Calculations on RbNb$_2$PSe$_{10}$ (Pc, monoclinic) with r²SCAN+rVV10 yield a B$_0$ of 22 GPa. Calculations on CaInPd$_2$ (P4/mmm, tetragonal) with GGA-PBEsol yield a B$_0$ of 97 GPa. With r²SCAN, we obtain for ZnV2Se4 (I41/amd) a B$_0$ of 73 GPa. Calculations on Ba$_6$Ga$_2$O (P2$_1$/c, monoclinic) with r²SCAN yield a B$_0$ of 18 GPa.